Simulation summary

r2SCAN predicts that AuInP2 in C222_1 has a volume of the unit cell of 453.1 Å³ and a number of atoms in the cell of 16. MACE-MPA-0 (machine-learned potential) predicts that MnCu2Zn in P4/mmm (remark: doubtful: it relaxed to a cell whose proportions differ from the given one's by over 8%) has a volume of the unit cell (Z = 1) of 52.60 Å³ and a volume per atom of 13.15 Å³. MACE-MPA-0 (machine-learned potential) gives TaBiO5 in P4/n a volume of the unit cell (Z = 2) of 216.3 Å³. r2SCAN+rVV10 predicts that ZnSb in P4/nmm has a volume of the unit cell of 91.96 Å³, a number of formula units Z of 2 and a volume per atom of 22.99 Å³. r2SCAN gives TaNb4Se4 in I4/m a volume of the unit cell (Z = 2) of 340.3 Å³. PBEsol predicts that Li2GeTe3 in Cc has a volume of the unit cell (24 atoms) of 665.8 Å³. r2SCAN gives Pd7Se4 in P-43m a volume of the unit cell (11 atoms) of 206.6 Å³. r2SCAN predicts that Rh2ZrSi in Cmcm has a volume of the unit cell (Z = 4) of 245.4 Å³. HSE12s predicts that La2Lu2Ge2O in I4/mmm has a volume of the unit cell of 330.3 Å³ and a number of formula units Z of 2. r2SCAN predicts that strontium peroxide in I4/mmm has a volume of the unit cell (6 atoms) of 83.52 Å³. PBEsol predicts that MgZrRhIn in F-43m has a volume of the unit cell of 281.3 Å³, a number of atoms in the cell of 16 and a volume per atom of 17.58 Å³. PBE+D3(BJ) predicts that α-gallium germanium telluride has a volume of the unit cell (hexagonal axes) of 496.5 Å³ and a number of formula units Z of 6. PET-OMat-S (machine-learned potential) predicts that TiAg2Pt in P4/mmm has a volume of the unit cell of 67.66 Å³ and a number of formula units Z of 1. r2SCAN gives Y2Co2RhSi in C2/m a volume of the unit cell of 189.6 Å³ and a number of formula units Z of 2. LDA gives HfFe2In in P4/mmm a volume of the unit cell of 56.56 Å³ and a number of atoms in the cell of 4. HSE06 gives CsNiO2 in P4_12_12 a volume of the unit cell of 285.8 Å³, a number of atoms in the cell of 16 and a volume per atom of 17.86 Å³.